Simulation summary

Task: estimate the DFT (r2SCAN) result for CdF$_6$GaNa (space group P$\bar{3}$1c, trigonal).
Answer: unit-cell volume 231.8 Å³ and number of atoms in the cell 18

Task: estimate the DFT (r2SCAN) result for francium potassium iodide (FrK3I4) (space group No. 65).
Answer: unit-cell volume (Z = 2) 787.9 Å³ and volume per atom 49.24 Å³